First-principles data

Task: estimate the DFT-r2SCAN result for Rh₃Si₂Sr₃ (space group Pnma).
Answer: energy above hull (E_hull) 47 meV/atom, cohesive energy 4.56 eV atom⁻¹, electronic density of states at the Fermi level N(E_F) 0.51 per eV per atom, bare Sommerfeld coefficient 9.68 mJ/(mol K²) and crystallographic density D_x 5.88 g cm⁻³

Task: estimate the DFT-r2SCAN result for NiCuAl (space group P63/mmc).
Answer: energy above hull (E_hull) 93 meV/atom, cohesive energy 4.40 eV atom⁻¹, electronic density of states at the Fermi level N(E_F) 0.40 per eV per atom, bare Sommerfeld coefficient 2.82 mJ/(mol K²) and crystallographic density D_x 6.99 g cm⁻³

Task: estimate the DFT-r2SCAN result for Ge₆La₂Zn (space group Cmce).
Answer: energy above hull (E_hull) 0.0 meV/atom, cohesive energy 4.16 eV atom⁻¹, electronic density of states at the Fermi level N(E_F) 0.33 per eV per atom, bare Sommerfeld coefficient 7.11 mJ/(mol K²) and crystallographic density D_x 6.57 g cm⁻³

Task: estimate the DFT-r2SCAN result for Ge₂La₂Si (space group C2/m).
Answer: energy above hull (E_hull) 38 meV/atom, cohesive energy 4.87 eV atom⁻¹, electronic density of states at the Fermi level N(E_F) 0.45 per eV per atom, bare Sommerfeld coefficient 5.25 mJ/(mol K²) and crystallographic density D_x 6.06 g cm⁻³